Computed values

DFT-r2SCAN predicts that rhombohedral BiO8Sr2Tl3 (space group No. 160) has a distance to the next valence band of 0.45 eV.
DFT-r2SCAN gives tetragonal LaPd2PtSi (space group No. 107) a field gradient Vzz (La) of 2.96 ×10²¹ V/m², a field gradient's asymmetry (La) of 0.00, a quadrupole coupling size (La) of 14.7 MHz, a highest NQR line (La) of 3.16 MHz and a field gradient Vzz (Pd) of -3.63 ×10²¹ V/m².
DFT-r2SCAN predicts that triclinic AsMg6 (space group No. 2) has a net moment of 0.00 μB/atom.
DFT-r2SCAN gives trigonal Ga5O14Y3Zr (space group No. 150) a mean Bader basin volume (Y) of 13.0 Å³, a mean Bader basin volume (Ga) of 8.2 Å³, a mean Bader basin volume (Zr) of 9.9 Å³ and a mean Bader basin volume (O) of 13.8 Å³.
HSE06+SOC gives free carriers (electrons) in orthorhombic MgP2Si (space group No. 33) a Seebeck coefficient at 300 K (doping 1e+18 per cm³) of -585 μV/K, a Seebeck coefficient at 300 K (doping 1e+19 per cm³) of -389 μV/K, a Seebeck coefficient at 300 K (doping 1e+20 per cm³) of -212 μV/K and a Seebeck coefficient at 300 K (doping 1e+21 per cm³) of -71 μV/K.
vdW-DF3-opt2 predicts that rhombohedral Al2CaS4 (space group No. 166) (applied [1-100]–[0001] shear of +4.5%) has a lowest optical phonon at the zone centre (negative if imaginary) of 52.14 cm⁻¹.
a model fitted to full electron-phonon transport (PBEsol, on bands fitted to HSE06's) predicts that tetragonal Al2GeN4Zn (space group No. 121) has a best power factor with electrons, as a mean over directions, by a model fitted to full matrix elements of 17 μW/(cm K²).
DFT-r2SCAN gives trigonal BaO6RuSn (space group No. 163) a distance to the next valence band of its spin of 0.00 eV.
DFT-r2SCAN gives monoclinic Bi3Mg2SbSi2 (space group No. 5) a transverse speed of sound in a polycrystal of 1.848 km/s and an elastic Debye temperature of 193.0 K.
DFT-r2SCAN predicts that Ni56Mo21B23 glass (at.%) (remark: a learned potential made the glass; this method failed its lab check) has a total thermal conductivity at 300 K of 5.99 W/(m K), an electronic thermal conductivity at 300 K of 5.15 W/(m K) and a vibrational thermal conductivity at 300 K of 0.84 W/(m K).
DFT-PBEsol predicts that tetragonal InPdTi2 (space group No. 123) has an energy of formation of -0.38 eV/atom.
HSE12 predicts that the (10-10) facet of trigonal CdPb2Se3 (space group No. 164) (slab thickness = 10.9 Å) has a surface electron affinity of 3.79 eV.